Within r2SCAN, TaCo₃Ga₂ (space group P3̄m1) is found to have a minimum plasma energy ħω_p over all directions of 2.01 eV, a largest plasma energy ħω_p along any direction of 2.31 eV, an a-axis plasma energy ħω_p of 2.01 eV, a plasma frequency for light polarized along b of 2.01 eV, a plasma frequency along the c axis of 2.31 eV and a root mean square Fermi velocity of 3.10 10⁵ m/s.